Simulation summary

NiTa (P4/mmm, tetragonal)
functional: AM05
cell volume: 27.44 Å³
number of formula units Z: 1

C3Si (P3m1, trigonal)
functional: DFT-PBEsol
cell volume (Z = 1): 32.48 Å³

Nb4Se3S5 (Cm, monoclinic)
functional: r2SCAN+D3(BJ)
cell volume: 488.9 Å³
number of formula units Z: 2
volume per atom: 20.37 Å³

MgSb5 (P-3m1, trigonal)
functional: r2SCAN+rVV10
cell volume (36 atoms): 1077 Å³
volume per atom: 29.92 Å³

Nb2TaB4 (Immm, orthorhombic)
functional: PET-OMat-S (machine-learned potential)
cell volume (14 atoms): 147.6 Å³

Ag5PtCa6 (Cmmm, orthorhombic)
functional: DFT-r2SCAN
cell volume (24 atoms): 580.1 Å³

HfIrSiTe6 (P2/m)
functional: r2SCAN+rVV10
cell volume: 2156 Å³
number of atoms in the cell: 72
volume per atom: 29.94 Å³

AcCe2Cs3S6 (C2/m, monoclinic)
functional: r2SCAN+rVV10
cell volume (24 atoms): 780.5 Å³

Ga8S8Te3Se (Pmm2, orthorhombic)
functional: DFT-HSE06
cell volume: 519.0 Å³
number of formula units Z: 1

W2SiO6 (Pnma)
functional: DFT-r2SCAN
cell volume: 403.6 Å³
number of formula units Z: 4

AlYO3 (P2_1/m, monoclinic)
functional: PET-OMAD-S (machine-learned potential)
cell volume (Z = 2): 132.9 Å³
volume per atom: 13.29 Å³

Cd3BeSe4 (P-43m, cubic)
functional: BEEF-vdW
cell volume: 213.4 Å³
number of atoms in the cell: 8